DFT results

Li5VO(PO4)2 (space group Ibam) by r²SCAN+SOC => spin magnetization 0.14 T